## tetragonal Be$_{2}$SeS (I$\bar{4}$2d, no. 122), V$_\text{Se}$
r²SCAN with HSE06 band edges results
remark: further charges may be stable
unpaired electron count at charge +2: 0.00
unpaired electron count at charge +1: 1
unpaired electron count at charge 0: 0.00

## NbPd4Al5 (P4/mmm)
DFT-r2SCAN results
optical reflectivity R at 450 nm: 42 %
optical reflectivity R at 550 nm: 52 %
optical reflectivity R at 633 nm: 63 %
optical reflectivity R at 650 nm: 64 %